DFT (r2SCAN) gives Sc2Zr [#15] an energy above the hull (EAH) of 18 meV per atom, a cohesive energy of the solid of 4.57 eV atom⁻¹, a Fermi-level density of states of 1.10 per eV per atom, a bare electronic specific heat coefficient γ of 7.80 mJ/(mol K²) and a volumetric mass density of 4.15 g cm⁻³.
DFT (r2SCAN) predicts that NbCo5 [F-43m] has an energy above the hull (EAH) of 47 meV per atom, a cohesive energy of the solid of 5.01 eV atom⁻¹, a Fermi-level density of states of 0.93 per eV per atom, a bare electronic specific heat coefficient γ of 13.08 mJ/(mol K²) and a volumetric mass density of 8.94 g cm⁻³.
DFT (r2SCAN) gives MnPS [#14] an energy above the hull (EAH) of 248 meV per atom, a cohesive energy of the solid of 3.69 eV atom⁻¹, a Fermi-level density of states of 0.13 per eV per atom, a bare electronic specific heat coefficient γ of 0.96 mJ/(mol K²) and a volumetric mass density of 4.37 g cm⁻³.
DFT (r2SCAN) predicts that Sc4Ni2GaGe4 [#12] has an energy above the hull (EAH) of 4 meV per atom, a cohesive energy of the solid of 4.78 eV atom⁻¹, a Fermi-level density of states of 0.35 per eV per atom, a bare electronic specific heat coefficient γ of 9.1 mJ/(mol K²) and a volumetric mass density of 5.94 g cm⁻³.